Calculated properties

r2SCAN with HSE06 band edges run on LiBeN [P2_1/c, no. 14], Gd-for-Li substitution (remark: further charges may be stable) finished: unpaired electrons outside 4f shells (charge +2) = 0.00, unpaired electrons outside 4f shells (charge +1) = 1